Computed values

Calculations on RuRhCdSn (space group F-43m, #216) with DFT-PBEsol yield a frequency of the lowest Γ-point optical mode (negative values denote imaginary frequencies) of 157.1 cm-1.
With PET-OMAD-S+D3(BJ) (machine-learned potential), we obtain for SrCuInSe₃ (space group P2₁/m, #11) a frequency of the lowest Γ-point optical mode (negative values denote imaginary frequencies) of 41.25 cm-1, a Tr(κL)/3 at room temperature of 1.633 W/(m·K) and a κl,avg (300 K, no isotope scattering) of 1.638 W/(m·K).
With DFT-r2SCAN, we obtain for Ba₂CaPbSe₄ (space group P2/m, #10) a frequency of the lowest Γ-point optical mode (negative values denote imaginary frequencies) of 42.00 cm-1, an ε∞ (isotropic average) of 6.148 and an orientationally averaged refractive index in the long-wavelength limit of 2.479.
Calculations on Cd2SnGeP4 (space group I-4) (+3.6% biaxial strain in the (100) plane, other dimensions held) with DFT-r2SCAN yield a frequency of the lowest Γ-point optical mode (negative values denote imaginary frequencies) of 64.76 cm-1.
Calculations on Cu₄AlGaS₆ (space group Cm, #8) (-1.2% biaxial strain in the (001) plane) with DFT-PBEsol yield a frequency of the lowest Γ-point optical mode (negative values denote imaginary frequencies) of 71.18 cm-1.
Calculations on NbMo₂ (space group Cmcm, #63) (at 6 GPa) with SevenNet-l3i5 (machine-learned potential) yield a frequency of the lowest Γ-point optical mode (negative values denote imaginary frequencies) of 121.5 cm-1.
Calculations on Mg₅Y₃ (space group I4/mmm, #139) with DFT-PBEsol yield a frequency of the lowest Γ-point optical mode (negative values denote imaginary frequencies) of 96.19 cm-1, a phonon-limited basal-plane resistivity at room temperature of 55.79 μΩ·cm, an e-ph resistivity at room temperature (I ∥ c) of 43.08 μΩ·cm, an EPC constant λ of 0.326 and an average distance an electron travels between collisions at room temperature of 4.450 nm.
Calculations on HgCdSSe (space group P6₃mc, #186) with Stillinger-Weber (force field) yield a frequency of the lowest Γ-point optical mode (negative values denote imaginary frequencies) of 39.20 cm-1.
Calculations on TaPd (space group P4/nmm, #129) (+1.6% uniaxial strain along [100]) with BLYP yield a frequency of the lowest Γ-point optical mode (negative values denote imaginary frequencies) of 107.4 cm-1.
Calculations on SrTiSi₂O₇ (space group Cmcm, #63) (+0.75% uniaxial strain along [001]) with DFT-r2SCAN yield a frequency of the lowest Γ-point optical mode (negative values denote imaginary frequencies) of 73.37 cm-1, an ε∞ (isotropic average) of 3.080 and an orientationally averaged refractive index in the long-wavelength limit of 1.755.
Calculations on TaWMoP3 (space group Cm) with DFT-PBEsol yield a frequency of the lowest Γ-point optical mode (negative values denote imaginary frequencies) of 127.7 cm-1, an EPC constant λ of 0.326 and an average distance an electron travels between collisions at room temperature of 7.410 nm.
With HISS, we obtain for CV₂ (space group P-3m1, #164) (+2.4% uniaxial strain along [11-20]) (remark: doubtful: the cells may differ in a second way, such as a distortion that only some of them made, so their differences needn't come from the stated change) a frequency of the lowest Γ-point optical mode (negative values denote imaginary frequencies) of 251.8 cm-1.
With DFT-r2SCAN, we obtain for KNaBa2Br6 (space group R3) a frequency of the lowest Γ-point optical mode (negative values denote imaginary frequencies) of 40.61 cm-1.
Calculations on TaGe2 (space group P6222) (at 10 GPa) with DFT-HSE06 yield a frequency of the lowest Γ-point optical mode (negative values denote imaginary frequencies) of 82.40 cm-1.
With PET-OMat-S (machine-learned potential), we obtain for NbRu2Pt (space group P4/mmm) a frequency of the lowest Γ-point optical mode (negative values denote imaginary frequencies) of 121.6 cm-1.
Calculations on CaMg₃H₄P₄ (space group P2, #3) with DFT-r2SCAN (remark: doubtful: it relaxed to a cell whose proportions differ from the given one's by over 8%) yield a frequency of the lowest Γ-point optical mode (negative values denote imaginary frequencies) of 96.36 cm-1.
Calculations on ScRuNiIn (space group F-43m, #216) with DFT-PBEsol yield a frequency of the lowest Γ-point optical mode (negative values denote imaginary frequencies) of 166.6 cm-1.
With DFT-PBEsol, we obtain for Ba₂TlSbO₆ (space group I4/m, #87) (at 8 GPa) a frequency of the lowest Γ-point optical mode (negative values denote imaginary frequencies) of 59.88 cm-1.
Calculations on GeZr₂S₃Se₃ (space group P3m1, #156) with r2SCAN+rVV10 yield a frequency of the lowest Γ-point optical mode (negative values denote imaginary frequencies) of 22.37 cm-1.
Calculations on B₃PAsSb (space group P3m1, #156) with MACE-MPA-0 (machine-learned potential) yield a frequency of the lowest Γ-point optical mode (negative values denote imaginary frequencies) of 90.51 cm-1.
With DFT-PBEsol, we obtain for Ti2RhPtGa2 (space group P-6m2) a frequency of the lowest Γ-point optical mode (negative values denote imaginary frequencies) of 41.67 cm-1.
With DFT-PBEsol, we obtain for In₄NPAs₂ (space group R3m, #160) (+2% uniaxial strain along [1-100], other dimensions held) a frequency of the lowest Γ-point optical mode (negative values denote imaginary frequencies) of 34.04 cm-1.
With PET-OMAD-S (machine-learned potential), we obtain for YSc2GaN4 (space group Pmm2) (on the lattice of YIn2GaN4) a frequency of the lowest Γ-point optical mode (negative values denote imaginary frequencies) of 114.8 cm-1.
Calculations on copper(II) metasilicate (space group Pmma, #51) (+1.5% uniaxial strain along [010]) with rVV10 (remark: not the ground state) yield a frequency of the lowest Γ-point optical mode (negative values denote imaginary frequencies) of 46.66 cm-1.